Simulation summary

SrSiS3 (C2/m)
functional: DFT (r2SCAN)
nearest neighbours (Si–S): 2.07 Å
nearest neighbours (Sr–S): 3.10 Å

CaMg6Zr (P4/mmm, tetragonal)
functional: DFT (r2SCAN)
nearest neighbours (Mg–Mg): 3.08 Å
nearest neighbours (Mg–Zr): 3.17 Å
nearest neighbours (Ca–Mg): 3.25 Å